Ni5O6 (C2/m), at 600 K; r²SCAN+U; heat-carrier mean free path (median): 20 nm; median group velocity v$_{g}$ of the heat carriers: 3.6 km s⁻¹; median relaxation time τ of the heat carriers: 4.8 ps
Bi$_{3}$AsTe$_{3}$ (P2$_{1}$/m, #11), n-type carriers; r²SCAN with spin–orbit coupling (remark: The undoped crystal's own electrons and holes change the coefficient by 10 μV/K or more up to 10²⁰ per cm³ at 300 K, up to 10²⁰ at 600 K and up to 10²⁰ at 900 K, and the second set's often at heavier doping and lower temperature too. Those values hang on the overlap, and on giving electrons and holes the same relaxation time. r2SCAN can close a real gap. HSE06 gives these bands no gap); Seebeck coefficient α for a doping density of 1e+18/cm³ at 900 K: -106 μV K⁻¹; Seebeck coefficient α for a doping density of 1e+19/cm³ at 900 K: -107 μV K⁻¹; Seebeck coefficient α for a doping density of 1e+20/cm³ at 900 K: -116 μV K⁻¹; Seebeck coefficient α for a doping density of 1e+21/cm³ at 900 K: -97 μV K⁻¹
Ag2CdVTe4 (I-42m); PET-OMat-S (machine-learned potential); lowest Γ-point phonon frequency excluding acoustic modes (imaginary reported as negative): 33.14 cm^-1
tetragonal BaTiO3 (P4mm); HSE06; theoretical VBM–CBM gap: 3.3 eV [experimental value: band gap = 3.3 eV (perovskite, approximate)]
YNb2Al4 (I4/mmm); PBEsol+DMFT; largest screened d-shell local moment in the paramagnetic phase: 0.110 μB; largest instantaneous d-shell moment m$_{inst}$: 1.754 μB; mass enhancement factor: 1.069
alpha-PtO$_{2}$ (P6$_{3}$mc, #186); r²SCAN and r²SCAN+rVV10 (remark: signs depend on the cell's orientation); r33 Pockels coefficient: 0.90 pm/V; r51 Pockels coefficient: 0.62 pm/V; r13 Pockels coefficient: 0.22 pm/V
V$_{11}$S$_{21}$ (R$\bar{3}$, #148); r2SCAN; E$_{form}$: -1.1 eV atom⁻¹
In$_{5}$Sn (C2/m, #12); r2SCAN; bulk modulus B$_{0}$: 42 GPa
LiPd(10$\bar{1}$0)/BeTe(110) stack; r²SCAN+rVV10; shortest interatomic distance across the interface: 2.29 angstrom; dipole potential step across the interface: -0.09 eV
MgBeGe$_{2}$As$_{2}$P$_{2}$ (C2, #5); r2SCAN; hole effective mass (harmonic mean over directions): 0.259 m₀; Hill-averaged shear modulus G$_{H}$: 43.39 GPa; Young's modulus E in the Hill approximation: 108.7 GPa; maximum zone-centre vibrational frequency of the computational cell: 498.2 cm^-1; ΔH$_{mix}$ relative to MgBeGe$_{2}$P$_{4}$ (I$\bar{4}$) and MgBeGe$_{2}$As$_{4}$ (I$\bar{4}$): 4.776 meV per atom; Voigt-Reuss-Hill Poisson ratio ν$_{VRH}$: 0.252
Mg$_{2}$ZnSe$_{2}$S (Cmc2$_{1}$, #36), Ni substitutional on Mg ($\mathrm{Ni_{Mg}}$), in the growth limit that most favours this defect; r²SCAN with HSE06 band edges; formation energy with the Fermi level at midgap: 0.65 eV
MgPd$_{6}$Cu$_{2}$ (P4$_{2}$/mnm, #136); r2SCAN; plasma frequency: 4.48 eV; v$_{F}$,rms: 4.07 ×10⁵ m/s; ρλ: 12.0 ×10⁻¹⁶ Ω m²; minimum plasma frequency: 4.44 eV; largest principal value of ω$_{p}$: 4.57 eV; resistivity–mean free path product along the best axis: 10.5 ×10⁻¹⁶ Ω m²
La$_{3}$(TeO$_{6}$)(BO$_{3}$) (P6$_{3}$, #173), temperature: 300 K; r2SCAN; heat-carrier mean free path (median): 31 nm; median group velocity v$_{g}$ of the heat carriers: 2.6 km s⁻¹; median relaxation time τ of the heat carriers: 11 ps
YSiS$_{3}$ (P2$_{1}$/c, #14); r2SCAN; B/G: 2.10; longitudinal wave velocity: 5.17 km s⁻¹; shear wave velocity: 2.79 km s⁻¹; average sound velocity: 3.11 km s⁻¹; T$_{Debye}$: 334 K; minimum lattice contribution to the thermal conductivity: 0.78 W/(m·K)
BaSrZn$_{2}$O$_{2}$Se$_{2}$ (P3m1, #156), N substitutional on O ($\mathrm{N_{O}}$), Wyckoff 1c, x = 2/3, y = 1/3, z = 0.93; r²SCAN with HSE06 band edges; (+/0) charge transition level above the VBM: 0.56 eV; (+/0) charge transition level below the CBM: 2.58 eV; (0/-) charge transition level above the VBM: 1.83 eV; (0/-) charge transition level below the CBM: 1.30 eV
Tl$_{3}$ScSe$_{3}$ (P2$_{1}$/m, #11); r²SCAN+rVV10; electric field gradient (EFG) V$_{zz}$ at scandium nuclei: -0.54 ×10²¹ V/m²; (V$_{xx}$ − V$_{yy}$)/V$_{zz}$ at the Sc site: 0.91; magnitude of C$_{Q}$(Sc): 2.88 MHz; highest ν$_{NQR}$(Sc): 0.562 MHz
LaPd$_{6}$Zn (P4/mmm, #123); r2SCAN; colour parameter L*: 75; redness (a*): 3; b*: -3; CIELAB chroma: 4
CaMn$_{2}$O$_{4}$ (Cmcm, #63); r²SCAN+U; energy above hull (E$_{hull}$): 47 meV per atom; density: 4.75 g/cm^3 [experimental value: CaMn2O4 (marokite, Pbcm): density = 4.64 g/cm³ (single crystal)]
MgHg4Te5 (I-4m2), electrons; r²SCAN with spin–orbit coupling (remark: The undoped crystal's own electrons and holes change the coefficient by 10 μV/K or more up to 10¹⁸ per cm³ at 300 K, up to 10¹⁸ at 600 K and up to 10¹⁹ at 900 K, and the second set's often at heavier doping and lower temperature too. Those values hang on the gap, and on giving electrons and holes the same relaxation time. r2SCAN can close a real gap. HSE06 gives these bands a gap of 0.22 eV); Seebeck coefficient α for a doping density of 1e+18/cm³ at 600 K: -81 μV K⁻¹; Seebeck coefficient α for a doping density of 1e+19/cm³ at 600 K: -81 μV K⁻¹
Ba$_{7}$I$_{2}$Br$_{12}$ (P$\bar{6}$, #174); r²SCAN+rVV10; energy above hull (E$_{hull}$): 22 meV per atom; cohesive energy: 4.21 eV atom⁻¹; density: 4.88 g/cm^3; spin-orbit-corrected formation energy per atom: -2.477 eV atom⁻¹
PaTcH$_{5}$ (Immm, #71); r2SCAN; theoretical band gap with SOC: 0.00 eV
Nb$_{2}$VCN$_{2}$ (P3m1, #156), neutral vanadium vacancy ($\mathrm{Vac_{V}}$) (next to 3 C and 3 N), 48-atom supercell; r2SCAN; avg. 1NN radial relaxation around the defect (+ outward, − inward): 0.076 angstrom; displacement d$_{max}$ of the most displaced host atom: 0.102 angstrom
KRhF$_{6}$ (R$\bar{3}$, #148), pressure: 15 GPa; HSE06; cell volume per atom: 11 Å^3/atom
SrGa$_{2}$SiO$_{6}$ (C2/c, #15), n-type carriers; HSE06 with spin–orbit coupling; Seebeck coefficient α for a doping density of 1e+18/cm³ at 300 K: -386 μV K⁻¹; Seebeck coefficient α for a doping density of 1e+19/cm³ at 300 K: -197 μV K⁻¹; Seebeck coefficient α for a doping density of 1e+20/cm³ at 300 K: -60 μV K⁻¹